Calculated properties

At the DFT-r2SCAN level, Y$_{3}$Zr$_{2}$NbN$_{6}$ (No. 12) shows an energy above hull (E$_{hull}$) of 40 meV atom⁻¹, a cohesive energy per atom of 6.74 eV atom⁻¹, a total DOS at the Fermi energy of 0.32 per eV per atom, a band-structure Sommerfeld coefficient γ$_{band}$ of 9.1 mJ/(mol K²) and a crystal density of 6.73 g/cm3.

At the DFT-r2SCAN level, Ti$_{4}$AuGaC$_{2}$ (No. 187) shows an energy above hull (E$_{hull}$) of 27 meV atom⁻¹, a cohesive energy per atom of 5.82 eV atom⁻¹, a total DOS at the Fermi energy of 0.58 per eV per atom, a band-structure Sommerfeld coefficient γ$_{band}$ of 10.88 mJ/(mol K²), a crystal density of 7.29 g/cm3 and a ΔH$_{f}$ (incl. SOC) of -0.796 eV atom⁻¹.

At the DFT-r2SCAN level, Sc2Fe2CP2 (C2/m) shows an energy above hull (E$_{hull}$) of 137 meV atom⁻¹, a cohesive energy per atom of 5.37 eV atom⁻¹, a total DOS at the Fermi energy of 0.48 per eV per atom, a band-structure Sommerfeld coefficient γ$_{band}$ of 7.91 mJ/(mol K²) and a crystal density of 4.99 g/cm3.

According to DFT-r2SCAN, Ca$_{3}$Y$_{3}$Pt$_{4}$ (No. 38) has an energy above hull (E$_{hull}$) of 54 meV atom⁻¹, a cohesive energy per atom of 5.15 eV atom⁻¹, a total DOS at the Fermi energy of 0.64 per eV per atom, a band-structure Sommerfeld coefficient γ$_{band}$ of 15.1 mJ/(mol K²), a crystal density of 8.08 g/cm3 and a ΔH$_{f}$ (incl. SOC) of -0.987 eV atom⁻¹.

At the DFT-r2SCAN level, Ca$_{2}$Ni$_{2}$In (No. 15) shows an energy above hull (E$_{hull}$) of 32 meV atom⁻¹, a cohesive energy per atom of 3.45 eV atom⁻¹, a total DOS at the Fermi energy of 0.53 per eV per atom, a band-structure Sommerfeld coefficient γ$_{band}$ of 6.25 mJ/(mol K²) and a crystal density of 4.98 g/cm3.

According to DFT-r2SCAN, NiIr$_{7}$ (No. 225) has an energy above hull (E$_{hull}$) of 19 meV atom⁻¹, a cohesive energy per atom of 6.80 eV atom⁻¹, a total DOS at the Fermi energy of 0.74 per eV per atom, a band-structure Sommerfeld coefficient γ$_{band}$ of 13.92 mJ/(mol K²), a crystal density of 20.95 g/cm3 and a ΔH$_{f}$ (incl. SOC) of 0.001 eV atom⁻¹.

According to DFT-r2SCAN, La$_{2}$Cr$_{2}$Ge$_{2}$N (No. 12) has an energy above hull (E$_{hull}$) of 6 meV atom⁻¹, a cohesive energy per atom of 4.73 eV atom⁻¹, a total DOS at the Fermi energy of 0.26 per eV per atom, a band-structure Sommerfeld coefficient γ$_{band}$ of 4.20 mJ/(mol K²) and a crystal density of 6.66 g/cm3.

At the DFT-r2SCAN level, Zr2Ge (Pnma) shows an energy above hull (E$_{hull}$) of 89 meV atom⁻¹, a cohesive energy per atom of 5.80 eV atom⁻¹, a total DOS at the Fermi energy of 0.69 per eV per atom, a band-structure Sommerfeld coefficient γ$_{band}$ of 4.89 mJ/(mol K²) and a crystal density of 6.91 g/cm3.

At the r2SCAN+rVV10 level, La$_{2}$SnBi (No. 63) shows an energy above hull (E$_{hull}$) of 26 meV atom⁻¹, a cohesive energy per atom of 4.72 eV atom⁻¹, a total DOS at the Fermi energy of 0.50 per eV per atom, a band-structure Sommerfeld coefficient γ$_{band}$ of 4.68 mJ/(mol K²), a crystal density of 7.34 g/cm3 and a ΔH$_{f}$ (incl. SOC) of -1.097 eV atom⁻¹.

Experiment gives MoBe12 (I4/mmm) a density of 3.03 g/cm³ (theoretical density). According to DFT-r2SCAN, MoBe$_{12}$ (No. 139) has an energy above hull (E$_{hull}$) of 0.0 meV atom⁻¹, a cohesive energy per atom of 4.07 eV atom⁻¹, a total DOS at the Fermi energy of 0.12 per eV per atom, a band-structure Sommerfeld coefficient γ$_{band}$ of 3.8 mJ/(mol K²) and a crystal density of 3.11 g/cm3.

At the DFT-r2SCAN level, SrLa3Zn4 (P4/mmm) shows an energy above hull (E$_{hull}$) of 30 meV atom⁻¹, a cohesive energy per atom of 2.72 eV atom⁻¹, a total DOS at the Fermi energy of 0.71 per eV per atom, a band-structure Sommerfeld coefficient γ$_{band}$ of 13.36 mJ/(mol K²) and a crystal density of 5.87 g/cm3.

According to r2SCAN+rVV10, La4SnTe2Se (P2/m) has an energy above hull (E$_{hull}$) of 18 meV atom⁻¹, a cohesive energy per atom of 5.27 eV atom⁻¹, a total DOS at the Fermi energy of 0.45 per eV per atom, a band-structure Sommerfeld coefficient γ$_{band}$ of 8.48 mJ/(mol K²), a crystal density of 6.36 g/cm3 and a ΔH$_{f}$ (incl. SOC) of -1.754 eV atom⁻¹.

At the DFT-r2SCAN level, Cs2KF4 (I4/mmm) shows an energy above hull (E$_{hull}$) of 112 meV atom⁻¹, a cohesive energy per atom of 3.24 eV atom⁻¹, a total DOS at the Fermi energy of 1.17 per eV per atom, a band-structure Sommerfeld coefficient γ$_{band}$ of 19.39 mJ/(mol K²) and a crystal density of 3.65 g/cm3.

At the DFT-r2SCAN level, Ni$_{2}$Pt$_{3}$Ge (No. 65) shows an energy above hull (E$_{hull}$) of 85 meV atom⁻¹, a cohesive energy per atom of 5.22 eV atom⁻¹, a total DOS at the Fermi energy of 0.69 per eV per atom, a band-structure Sommerfeld coefficient γ$_{band}$ of 9.78 mJ/(mol K²), a crystal density of 15.63 g/cm3 and a ΔH$_{f}$ (incl. SOC) of -0.163 eV atom⁻¹.

According to r2SCAN+rVV10, Ba$_{2}$CaAg$_{3}$Bi$_{4}$ (No. 115) has an energy above hull (E$_{hull}$) of 32 meV atom⁻¹, a cohesive energy per atom of 3.28 eV atom⁻¹, a total DOS at the Fermi energy of 0.13 per eV per atom, a band-structure Sommerfeld coefficient γ$_{band}$ of 3.1 mJ/(mol K²), a crystal density of 7.99 g/cm3 and a ΔH$_{f}$ (incl. SOC) of -0.619 eV atom⁻¹.

At the r2SCAN+rVV10 level, BaYbPBr (R3m) shows an energy above hull (E$_{hull}$) of 94 meV atom⁻¹, a cohesive energy per atom of 4.15 eV atom⁻¹, a total DOS at the Fermi energy of 0.79 per eV per atom, a band-structure Sommerfeld coefficient γ$_{band}$ of 7.48 mJ/(mol K²), a crystal density of 5.81 g/cm3 and a ΔH$_{f}$ (incl. SOC) of -1.769 eV atom⁻¹.